At the r2SCAN+rVV10 with HSE06 band edges level, a film of TiN(001) on CaCO$_3$(10$\bar{1}$4) shows a barrier height Φ$_{Bn}$ of 2.36 eV.
At the r²SCAN level, Al$_2$MnPd$_5$ (I4/mmm, no. 139) shows a resistivity–mean free path product along the worst axis of 16.8 ×10⁻¹⁶ Ω m².
When unstrained In2O3 (Ia-3) is measured, the electron mass is 0.3 m_e (crystalline). At the GGA-PBEsol level, indium sesquioxide (Cmc2$_1$, no. 36) (biaxially strained by -1.5% in the (001) plane) shows an electron effective mass of 0.28 mₑ.
According to r2SCAN+rVV10, GaP(111)B (F$\bar{4}$3m) with a PtCoO$_2$(0001) (R$\bar{3}$m) overlayer has a shortest nearest-neighbour distance across the interface of 2.25 angstrom and an interfacial dipole of -0.581 eV.
At the r²SCAN level, La2Ni4AlSi3 (P-4m2) shows a Fermi-level DOS projected onto La 5d orbitals (per eV per La atom) of 0.80, a Fermi-level DOS projected onto La 4f orbitals (per eV per La atom) of 0.074, a Fermi-level DOS projected onto Ni 3d orbitals (per eV per Ni atom) of 0.62, a Fermi-level DOS projected onto Al 3p orbitals (per eV per Al atom) of 0.61 and a Fermi-level DOS projected onto Si 3p orbitals (per eV per Si atom) of 0.47.
According to r²SCAN, N$_2$TeZr$_2$ (Immm, no. 71) (biaxially strained by +1% in the (001) plane) has a calculated minimum direct energy gap of 0.831 eV.
At the r²SCAN level, F$_6$SrTl$_2$Zn (C2/m, no. 12) shows a shortest Zn–F bond length of 2.03 angstrom, a shortest Sr–F bond length of 2.38 angstrom and a shortest Tl–F bond length of 2.77 angstrom.
At the HSE level, FeC$_6$N$_6$H$_4$ (P2$_1$/c, no. 14) shows an electronic part of the relative permittivity (ε$_{el}$) of 2.65, a real part of the refractive index of 1.63, an optical birefringence of 0.055, a reflectance in the transparent region below the gap of 0.057 and an electronic polarizability α$_e$ of 18.7 Å³ per formula unit.
At the r²SCAN level, La$_3$S$_7$TiZn (P6$_3$, no. 173) (remark: the magnetic order is undecided) shows a maximum on-site magnetic moment of 0.85 Bohr magnetons and a magnetisation μ$_{0M}$ of 0.00 T.
According to r²SCAN, Ca$_3$Ga$_4$Ir$_4$ (I$\bar{4}$3m, no. 217) has a bulk elastic modulus of 118 GPa.
At the r2SCAN+rVV10 level, amorphous Ge38As31Se31 (remark: a learned potential made the glass; its conductivities tend to be high) shows a Cahill-Pohl minimum thermal conductivity at room temperature of 0.40 W m-1 K-1, a Cahill–Pohl κ$_{min}$ in the high-temperature limit of 0.41 W m-1 K-1, a longitudinal acoustic (LA) sound velocity v$_{LA}$ of 3.04 km s⁻¹ and a transverse acoustic velocity of 1.71 km s⁻¹.
At the rVV10 level, Hf$_3$S$_5$Se (R3, no. 146) shows an electron effective mass of 0.60 mₑ.
At the r²SCAN level, AlGaN$_2$ (P3m1, no. 156) shows an E$_{form}$ of -1.1 eV atom⁻¹.
According to r2SCAN+U, Mn$_3$O$_{16}$P$_4$Sn (Pm, no. 6) has an atomic volume of 12 Å^3/atom.
At the r²SCAN level, a (10$\bar{1}$2) slab of GaN$_2$Ti$_3$ (P6$_3$/mmc, no. 194) shows a surface formation energy of 2.0 J/m2.
At the r2SCAN+rVV10 level, amorphous Ge21Sn6Te38Se35 (remark: a learned potential made the glass) shows an average BEC of Ge of 2.36 e, an average BEC of Se of -1.58 e, an average BEC of Sn of 2.99 e and an average BEC of Te of -0.26 e.